DFT results

Sc3MgCo2 (space group P4/mmm); DFT (r2SCAN); intensity reflection coefficient at 450 nm 50 %; intensity reflection coefficient at 550 nm 49 %; intensity reflection coefficient at 633 nm 47 %; intensity reflection coefficient at 650 nm 48 %
Sc₈CP₃Te₄ (space group R3̄m); DFT (r2SCAN); intensity reflection coefficient at 450 nm 36 %; intensity reflection coefficient at 550 nm 34 %; intensity reflection coefficient at 633 nm 34 %; intensity reflection coefficient at 650 nm 34 %
BaGa₂Sn (space group Pnma); DFT (r2SCAN); intensity reflection coefficient at 450 nm 57 %; intensity reflection coefficient at 550 nm 56 %; intensity reflection coefficient at 633 nm 58 %; intensity reflection coefficient at 650 nm 58 %
Y₅ZrAs₆ (space group C2/m); DFT (r2SCAN); intensity reflection coefficient at 450 nm 38 %; intensity reflection coefficient at 550 nm 39 %; intensity reflection coefficient at 633 nm 38 %; intensity reflection coefficient at 650 nm 38 %